Computed values

According to r²SCAN+rVV10, Pd₄Ga₃Si in R3 has a total spin moment of 0.00 μB/formula unit.

According to r²SCAN+rVV10, Zn4BeTe5 in I-4 has a net magnetic moment per f.u. of 0.00 μB.

At the r²SCAN+rVV10 level, Na₂UGeTe₄ in P2/m shows a magnetic moment of 2.0 μB per formula unit.

At the r²SCAN+U level, Mg₃₂V₇MoO₄₀ in P2/m shows a net moment of 25.00 μB/formula unit.

According to r2SCAN meta-GGA, PuS₂O₉ in P1̄ has a total magnetic moment of 0.00 μB/formula unit.

At the r2SCAN meta-GGA level, CsAl₃ in I4̄m2 shows a magnetic moment per formula unit of 0.00 μB.

At the PBEsol+SOC level, IrCo2Ga in F-43m shows a total magnetic moment per formula unit of 3.38 μB.

According to r2SCAN meta-GGA, PrCo₂As₂ in I4/mmm (remark: 4f moments left out; the magnetic order is undecided) has a total magnetic moment per formula unit of 1.91 μB.